Computed values

Ir<sub>3</sub>MnLa<sub>2</sub> (R-3m, rhombohedral); DFT-r2SCAN; quadrupole coupling size (Mn) 49.4 MHz; highest NQR line (Mn) 14.8 MHz
InCrTeO6 (P-31c); r2SCAN+U; quadrupole coupling size (O) 6.64 MHz; highest NQR line (O) 1.78 MHz
TaNbRh2 (P4/mmm); DFT-r2SCAN; quadrupole coupling size (Nb) 3.44 MHz; highest NQR line (Nb) 0.574 MHz; field gradient Vzz (Rh) 2.76 ×10²¹ V/m²; field gradient's asymmetry (Rh) 0.04
GdScO3 (R-3c); DFT-r2SCAN; quadrupole coupling size (Sc) 10.2 MHz; highest NQR line (Sc) 2.20 MHz; field gradient Vzz (O) 2.90 ×10²¹ V/m²; field gradient's asymmetry (O) 0.35; quadrupole coupling size (O) 1.79 MHz; highest NQR line (O) 0.526 MHz